Q: What does r2SCAN meta-GGA give for monoclinic Ca2C2At in C2/c?
A: The atomic volume is 23 Å³/atom.

Q: What does r²SCAN+rVV10 give for triclinic GaZn2F8 in P-1?
A: The magnetization is 0.091 T and the Fermi-level spin polarization is -100 %.

Q: What does r²SCAN+rVV10 give for triclinic C15H16O2S2 in P-1?
A: The C 2p orbital occupancy per atom is 2.8, the carbon 2p band centre (filled states only, valence band top at zero) is -5.32 eV, the H 1s orbital occupancy per atom is 0.7, the hydrogen 1s band centre (filled states only, valence band top at zero) is -5.59 eV, the O 2p orbital occupancy per atom is 4.2 and the oxygen 2p band centre (filled states only, valence band top at zero) is -6.03 eV.

Q: What does rMS-RPBEl give for tetragonal Pb2In4RhLa2 in I4/mmm (at the lattice parameters of La2RhIn4Ge2)?
A: The calculated electronic band gap is 0.0 eV.

Task: estimate the r2SCAN meta-GGA result for orthorhombic AuSr2Si3 in Fmmm (remark: metallic, and in good metals electrons carry most of the heat).
Answer: bulk/shear modulus ratio 1.33, longitudinal wave speed cL 5.12 km s⁻¹, shear wave velocity 3.13 km s⁻¹, average acoustic velocity 3.46 km s⁻¹, Debye temp. 359 K and κL,min 0.77 W/(m K)

Task: estimate the r²SCAN+rVV10 result for tetragonal Ga2SbAs in I-42d (absolute temperature 300 K).
Answer: lattice thermal conductivity along the a axis 23 W/(m K), κ_lat (b axis) 23 W/(m K) and lattice thermal conductivity along the c axis 20 W/(m K)

Q: What does r²SCAN+rVV10 with HSE06 band edges give for the K2Pt(111)/CaMg2Bi2(0001) interface?
A: The valence band offset (film relative to the substrate) is -1.57 eV and the conduction band offset (film relative to the substrate) is -0.31 eV.

Task: estimate the r2SCAN meta-GGA result for the point defect V_W^0 in orthorhombic MoW in Cmmm (under tungsten-rich conditions).
Answer: E_f 3.4 eV

Task: estimate the r²SCAN+U result for CoMnSc2O6 in P21/c.
Answer: average Bader charge of Co 1.41 e, average Bader charge of Mn 1.99 e, average Bader charge of Sc 2.11 e and average Bader charge of O -1.27 e

Q: What does r2SCAN meta-GGA give for orthorhombic BeZnSe2 in Pmn21?
A: The root-mean-square displacement of Zn along one axis at 0 K is 0.047 angstrom, the root-mean-square displacement of Be along one axis at 0 K is 0.070 angstrom and the root-mean-square displacement of Se along one axis at 0 K is 0.040 angstrom.

Task: estimate the r2SCAN meta-GGA result for orthorhombic IrSrAs2 in Cmcm.
Answer: lightness (L*) 69, color coordinate a* 3, CIE 1976 b* coordinate -1 and CIELAB chroma C* 3

Task: estimate the HSE06 hybrid DFT result for monoclinic Cr3BaCsF12 in C2/c.
Answer: calculated electronic band gap 5.0 eV

Task: estimate the r2SCAN meta-GGA result for tetragonal Fe2ZrP2 in I4/mmm.
Answer: Zr 4d orbital occupancy per atom 3.2, occupied Zr 4d band centre relative to EF -3.36 eV, Fe 3d orbital occupancy per atom 7.1, occupied Fe 3d band centre relative to EF -2.31 eV, P 3p orbital occupancy per atom 3.5 and occupied P 3p band centre relative to EF -5.82 eV

Task: estimate the r2SCAN meta-GGA result for tetragonal Ni9PrSi2 in I41/amd.
Answer: K0 184 GPa

Task: estimate the mBEEF result for cubic ZnAg2Sc in Fm-3m.
Answer: enthalpy of formation -0.3 eV per atom

Task: estimate the r²SCAN+rVV10 result for monoclinic Au3F8 in P21/c.
Answer: phonon free energy at 50 K 49 meV per atom, phonon free energy at 100 K 45 meV per atom, phonon free energy at 200 K 28 meV per atom, phonon free energy at 298 K 3 meV per atom, phonon free energy at 600 K -114 meV per atom and phonon free energy at 1000 K -327 meV per atom